DFT results

## Ba3 N2 O1 Zn1 (space group #123), substitutional Mn impurity at the Zn site
r2SCAN with HSE06 band edges results
remark: further charges may be stable
300 K emission peak width (FWHM) for capture of a VBM hole by the 0 charge state: 0.33 eV

## 8H-silicon carbide (space group #186), substitutional Al impurity at the C site, site 2b at 1/3 2/3 0.22
r2SCAN with HSE06 band edges results
remark: further charges may be stable
300 K emission peak width (FWHM) for capture of a VBM hole by the -1 charge state: 0.41 eV

## scheelite-type SrZnF4, F monovacancy
r2SCAN with HSE06 band edges results
remark: further charges may be stable
300 K emission peak width (FWHM) for capture of a VBM hole by the -1 charge state: 0.89 eV

## Ca6 K2 O15 Si4 (space group #13), substitutional Li impurity at the Ca site, site 2e at 0 0.7 0.25
r2SCAN with HSE06 band edges results
remark: further charges may be stable
FWHM at 300 K of the luminescence from electron capture by a centre of charge 0: 0.74 eV

## SnGe3O8 (space group Immm), interstitial O
r2SCAN with HSE06 band edges results
FWHM at 300 K of the luminescence from electron capture by a centre of charge +1: 0.68 eV

## Ga4 Mg1 O7 (space group #15), substitutional N impurity at the O site, site 8f at 0.2 0.44 0.06
r2SCAN with HSE06 band edges results
remark: further charges may be stable
FWHM at 300 K of the luminescence from electron capture by a centre of charge 0: 0.67 eV

## BaSnF6 (barium hexafluorostannate) (space group #148), F monovacancy
r2SCAN with HSE06 band edges results
300 K emission peak width (FWHM) for capture of a VBM hole by the 0 charge state: 0.88 eV

## Ca2 O10 Si2 Sn1 Ti1 (space group #2), substitutional Pr impurity at the Ca site
r2SCAN with HSE06 band edges results
remark: further charges may be stable
300 K emission peak width (FWHM) for capture of a VBM hole by the 0 charge state: 0.70 eV

## In1 La1 S3 (space group #62), La antisite on the In site
r2SCAN with HSE06 band edges results
FWHM at 300 K of the luminescence from electron capture by a centre of charge +1: 0.48 eV

## stannite Cu2BeSnS4, substitutional Sb impurity at the Sn site
r2SCAN with HSE06 band edges results
FWHM at 300 K of the luminescence from electron capture by a centre of charge +1: 0.28 eV

## Bi1 Ca2 O6 V1 (space group #36), substitutional Sn impurity at the Bi site
r2SCAN with HSE06 band edges results
300 K emission peak width (FWHM) for capture of a VBM hole by the -1 charge state: 0.60 eV

## ordered Sr0.8Ca0.2O (space group #87), Sr monovacancy
r2SCAN with HSE06 band edges results
FWHM at 300 K of the luminescence from electron capture by a centre of charge -1: 0.56 eV